According to DFT-r2SCAN, the (0001) face of Pb3RuLa5 (P63/mcm) (terminated by La3Pb3 over La2Ru) has a work function of 3.15 eV.

At the DFT-PBEsol level, RhAsTe (Pca21) shows a hole mass (harmonic mean over directions) of 0.276 m_e, a shear modulus (Hill average) of 80.49 GPa, a Young's modulus (Hill average) of 201.8 GPa, a Poisson's ratio (Hill average) of 0.253 and a longitudinal speed of sound in a polycrystal of 5.292 km/s.

According to DFT-HSE06, antifluorite magnesium germanide has a lowest optical phonon at the zone centre (negative if imaginary) of 217.7 cm⁻¹.

At the r2SCAN+rVV10 level, RuCoFeSi (F-43m) shows a density of 8.57 g/cm³, an energy above competing phases of 31 meV/atom, a cohesive energy of 5.77 eV/atom and a states at Fermi level of 0.22 per eV per atom.